We ran r²SCAN+rVV10 on CsLa2ThSb2Te2 in R-3m and found that its mass density is 6.30 g/cm^3, its E_compound − E_competing phases is 15 meV per atom, its cohesive energy Ec is 4.80 eV/atom and its density of states at the Fermi energy is 0.25 per eV per atom.